Q: What does r2SCAN give for In2Ga3 (R-3m)?
A: The average Bader charge of In is 0.06 e and the average Bader charge of Ga is -0.04 e.

Q: What does r2SCAN give for BiHfZrO$_{6}$ (Cmm2, #35)?
A: The average Bader charge of Bi is 2.34 e, the average Bader charge of Hf is 2.74 e, the average Bader charge of Zr is 2.70 e and the average Bader charge of O is -1.30 e.

Q: What does r2SCAN give for Ni$_{3}$Cu (R$\bar{3}$m, #166)?
A: The average Bader charge of Ni is -0.01 e and the average Bader charge of Cu is 0.02 e.

Q: What does r2SCAN give for Rb2PtF6 (P-3m1)?
A: The average Bader charge of Rb is 0.93 e, the average Bader charge of Pt is 2.00 e and the average Bader charge of F is -0.64 e.

Q: What does r²SCAN+U give for NiPtIrO6 (P-31c)?
A: The average Bader charge of Ni is 1.44 e, the average Bader charge of Pt is 1.72 e, the average Bader charge of Ir is 2.18 e and the average Bader charge of O is -0.89 e.

Task: estimate the r²SCAN+rVV10 result for C$_{2}$H$_{10}$MgN$_{8}$O$_{4}$ (P2$_{1}$/c, #14).
Answer: average Bader charge of Mg 1.77 e, average Bader charge of C 1.06 e, average Bader charge of O -1.32 e, average Bader charge of N -0.50 e and average Bader charge of H 0.53 e

Task: estimate the r2SCAN result for CaYCu$_{3}$ (Cmcm, #63).
Answer: average Bader charge of Ca 1.27 e, average Bader charge of Y 1.71 e and average Bader charge of Cu -0.99 e

Task: estimate the r2SCAN result for LiAgF$_{2}$ (C2/m, #12).
Answer: average Bader charge of Li 0.92 e, average Bader charge of Ag 0.66 e and average Bader charge of F -0.79 e

Task: estimate the r2SCAN result for Ca$_{3}$Al$_{2}$N$_{4}$ (P2$_{1}$/c, #14).
Answer: average Bader charge of Ca 1.44 e, average Bader charge of Al 2.45 e and average Bader charge of N -2.30 e

Q: What does r²SCAN+rVV10 give for IrTe$_{7}$Br$_{7}$ (P$\bar{1}$, #2)?
A: The average Bader charge of Ir is -0.39 e, the average Bader charge of Te is 0.49 e and the average Bader charge of Br is -0.43 e.

Task: estimate the r2SCAN result for CrPd$_{5}$Au$_{6}$ (Immm, #71).
Answer: average Bader charge of Cr 1.05 e, average Bader charge of Pd 0.01 e and average Bader charge of Au -0.18 e

Q: What does r2SCAN give for Li$_{6}$AsS$_{5}$At (P1, #1)?
A: The average Bader charge of Li is 0.89 e, the average Bader charge of As is 1.23 e, the average Bader charge of S is -1.14 e and the average Bader charge of At is -0.86 e.